Computed values

1. Mn4AlGa3Ge4 [I4mm]: hybrid DFT (HSE06) (remark: another spin order may be lower) total spin moment 14.93 μB/formula unit
2. intermetallic Co2NbSn [I4/mmm]: DFT (r2SCAN) net magnetisation 2.0 μB per formula unit